First-principles data

DFT-r2SCAN predicts that molybdenum diarsenide in C2/m, No. 12 has a unit cell volume (12 atoms) of 203.7 Å³. SevenNet-0 (machine-learned potential) gives SnPbGe$_2$ in Pmn2$_1$, No. 31 a unit cell volume of 255.1 Å³, a number of atoms in the cell of 8 and a volume per atom of 31.89 Å³. DFT-r2SCAN gives Hf$_3$Pt$_2$PdAl$_3$ in P$\bar{6}$2m, No. 189 a unit cell volume (Z = 1) of 156.3 Å³. DFT-r2SCAN gives antiperovskite Ni$_3$GaC a unit cell volume (Z = 1) of 52.55 Å³. MEAM (force field) gives metallic rhodium in Fm$\bar{3}$m, No. 225 a unit cell volume of 54.87 Å³, a number of atoms in the cell of 4 and a volume per atom of 13.72 Å³. DFT (LDA) gives FeNiSi$_4$ in R$\bar{3}$m, No. 166 a unit cell volume (hexagonal axes, Z = 3) of 223.4 Å³. EAM (force field) predicts that CoPt$_2$Fe in R$\bar{3}$m, No. 166 has a unit cell volume (hexagonal axes, 12 atoms) of 153.3 Å³. DFT-r2SCAN predicts that ordered AlSb$_{0.5}$P$_{0.5}$ in I$\bar{4}$2d, No. 122 has a unit cell volume (16 atoms) of 393.0 Å³. r2SCAN+rVV10 gives Ba$_2$Zr$_6$BCl$_{17}$ in I4/m, No. 87 a unit cell volume of 1288 Å³, a number of formula units Z of 2 and a volume per atom of 24.76 Å³. DFT-PBE predicts that Ta5WC6 in Cmmm has a unit cell volume (Z = 2) of 266.0 Å³ and a volume per atom of 11.08 Å³. DFT-r2SCAN gives SrAg2In3 in C2/m a unit cell volume of 902.9 Å³ and a number of formula units Z of 6. rev-vdW-DF2 predicts that Sn$_2$Ge$_2$SSe$_3$ in Pm, No. 6 has a unit cell volume (8 atoms) of 207.3 Å³ and a volume per atom of 25.92 Å³. rev-vdW-DF2 gives thorium(IV) selenide in Pnma, No. 62 a unit cell volume of 304.7 Å³ and a number of atoms in the cell of 12. r2SCAN+D3 predicts that rock-salt LaS in Fm-3m has a unit cell volume of 201.1 Å³ and a number of atoms in the cell of 8. r2SCAN+U predicts that cobalt metastannate in R3c, No. 161 has a unit cell volume (hexagonal axes) of 338.4 Å³ and a number of atoms in the cell of 30. DFT-PBEsol gives isoferroplatinum (FePt$_3$) (remark: not the ground state) a unit cell volume of 57.44 Å³ and a number of formula units Z of 1. r2SCAN+rVV10 predicts that WNBr$_3$ in Cmc2$_1$, No. 36 has a unit cell volume of 592.0 Å³ and a number of atoms in the cell of 20. r2SCAN+D3(BJ) predicts that PoBiBr in P3m1, No. 156 has a unit cell volume (3 atoms) of 107.4 Å³. DFT-r2SCAN predicts that Nb$_3$PbC$_2$S$_2$ in R$\bar{3}$m, No. 166 has a unit cell volume (hexagonal axes, 24 atoms) of 386.4 Å³. DFT-r2SCAN predicts that ScSbO$_4$ in Cmmm, No. 65 has a unit cell volume (Z = 2) of 142.3 Å³. DFT-r2SCAN predicts that CaTiSb in P4/nmm, No. 129 has a unit cell volume (Z = 2) of 149.1 Å³. DFT-r2SCAN predicts that barium carbodiimide in R$\bar{3}$m, No. 166 has a unit cell volume (hexagonal axes) of 245.6 Å³ and a number of formula units Z of 3. WC gives MoCuNi$_2$ in I4/mmm, No. 139 a unit cell volume (Z = 2) of 94.58 Å³. DFT-r2SCAN gives GeNiSi in Pnma, No. 62 a unit cell volume of 168.7 Å³, a number of atoms in the cell of 12 and a volume per atom of 14.06 Å³.